Calculated properties

When Hf8ON2 (#12) is calculated with r2SCAN, the cell volume is 368.3 Å³ and the number of atoms in the cell is 22.